First-principles data

Within r²SCAN+rVV10, C₁₄H₁₄BrNO₅ [P2₁] is found to have an average partial charge on carbon by Bader partitioning of 0.20 e, an average partial charge on hydrogen by Bader partitioning of 0.10 e, an average partial charge on oxygen by Bader partitioning of -0.91 e, an average partial charge on nitrogen by Bader partitioning of 0.42 e and an average partial charge on bromine by Bader partitioning of -0.09 e.

Tl₆UO₁₂ [R3̄] was studied in DFT (r2SCAN), where its conduction-band effective mass equals 0.34 m_e.

Ra₂LaRuO₆ [Fm3̄m] was studied in DFT (r2SCAN), where its energy separation to the next valence band of the same spin equals 0.23 eV.

Cs2AgAuCl6 [I4/mmm] was studied in r²SCAN+rVV10, where its modulus of rigidity equals 12.0 GPa, its modulus of elasticity in tension equals 30.7 GPa, its Poisson's ratio σ equals 0.28, its crystallographic density Dx equals 4.57 g/cc, its incompressibility K equals 23.1 GPa and its universal anisotropy index A^U equals 0.63.

Within DFT (r2SCAN), CsRbMgF₄ [I4mm] is found to have an incompressibility of 39 GPa.

Within DFT (r2SCAN), Au₆Ga₂Ge [C2/m] is found to have a plasma frequency ωp of 6.31 eV, a √⟨v_F²⟩ of 9.49 ×10⁵ m/s, a ρ0λ product of 12.2 ×10⁻¹⁶ Ω m², a lowest free-carrier plasma energy of 5.67 eV, an ωp,max of 7.32 eV and a ρ × λ (best axis) of 9.55 ×10⁻¹⁶ Ω m².

La₈RuAl₂ [C2/m] was studied in DFT (r2SCAN), where its DOS at EF equals 0.80 per eV per atom.

Within DFT (r2SCAN), BaAu₄Ge₃ [P4/mmm] is found to have an average Bader volume per Ba atom of 24.7 Å3, an average Bader volume per Au atom of 23.5 Å3 and an average Bader volume per Ge atom of 18.1 Å3.

NbWGe₂Si₂ [P4mm] was studied in hybrid DFT (HSE06), where its calculated energy band gap equals 0.00 eV.

Within HSE06 + SOC, electrons in Sr₆Mg₇H₂₆ [C2/m] is found to have a S at carrier concentration 1e+18 cm⁻³ and T = 300 K of -564 uV/K, a S at carrier concentration 1e+19 cm⁻³ and T = 300 K of -367 uV/K, a S at carrier concentration 1e+20 cm⁻³ and T = 300 K of -176 uV/K and a S at carrier concentration 1e+21 cm⁻³ and T = 300 K of -22 uV/K.

NiPd6Cu [P4/mmm] was studied in DFT (r2SCAN), where its degree of transport spin polarisation equals 31 %.

U₂Zr [P6/mmm] was studied in DFT (r2SCAN), where its heat of formation equals 0.12 eV/atom.

Within DFT (r2SCAN), Cs2C3HO3N3·2H2O [Imm2] is found to have an energy separation ΔE to the next valence band of 0.00 eV.

SrCu₂Al₃ [P6/mmm] was studied in DFT-PBEsol, where its mean atomic volume equals 17.6 Å3/atom.

Ti3Mo3B4 [Amm2] was studied in the RPA on formation and cohesion (on r²SCAN's orbitals), where its RPA cohesive energy equals 6.18 eV/atom.

SrAu5Al2 [Immm] was studied in DFT (r2SCAN), where its Sr-4d N(EF) per eV per Sr atom equals 0.42, its Au-5d N(EF) per eV per Au atom equals 0.078 and its Al-3p N(EF) per eV per Al atom equals 0.46.

Within r²SCAN with HSE06 band edges, the v_Er defect in tetragonal erbium digermanate (remark: 4f levels left out) is found to have a (2-/3-) defect level above the top of the valence band of 2.89 eV and a (2-/3-) defect level below the bottom of the conduction band of 2.88 eV.

BiAuSnTe₃ [P2₁/m] was studied in hybrid DFT (HSE06), where its calculated energy band gap equals 0.88 eV.

Within DFT (r2SCAN), Pt₂AgZn [R3̄m] is found to have a modulus of rigidity of 54.9 GPa, a modulus of elasticity in tension of 150 GPa, a Poisson's ratio σ of 0.36, a crystallographic density Dx of 15.3 g/cc, an incompressibility K of 179 GPa and a universal anisotropy index A^U of 1.0.

Within DFT (r2SCAN), Mn₄Fe₂Ga₃ [P3̄m1] is found to have an interband contribution to ε2 at 0.5 eV of 28, an interband contribution to ε2 at 0.75 eV of 22, an interband contribution to ε2 at 1 eV of 20, an interband contribution to ε2 at 1.25 eV of 18, an interband contribution to ε2 at 1.5 eV of 18 and an interband contribution to ε2 at 2 eV of 16.

Within r²SCAN + SOC, holes in Mg2CdO3 [P-3m1] is found to have a S at carrier concentration 1e+18 cm⁻³ and T = 600 K of 864 uV/K, a S at carrier concentration 1e+19 cm⁻³ and T = 600 K of 665 uV/K, a S at carrier concentration 1e+20 cm⁻³ and T = 600 K of 467 uV/K and a S at carrier concentration 1e+21 cm⁻³ and T = 600 K of 270 uV/K.

NaBa₃BiO₆ [R3̄c] (at 300 K) was studied in DFT (r2SCAN), where its 3rd-order/2nd-order force ratio in percent for thermal displacements with classical statistics equals 18, its percent 4-phonon contribution to τ⁻¹ of heat-carrying phonons equals 6 and its coherence contribution to lattice thermal conductivity in percent equals 10.

Co₂F₅ [Cc] was studied in r²SCAN+U, where its Néel temperature equals 46 K, its TMF equals 98 K and its Curie–Weiss θ equals -134 K.

Within r²SCAN+rVV10, La₆P₃TeS₂ [C2/m] is found to have a plasma frequency ωp of 3.60 eV, a √⟨v_F²⟩ of 5.94 ×10⁵ m/s, a ρ0λ product of 23.6 ×10⁻¹⁶ Ω m², a lowest free-carrier plasma energy of 3.35 eV, an ωp,max of 3.76 eV and a ρ × λ (best axis) of 22.3 ×10⁻¹⁶ Ω m².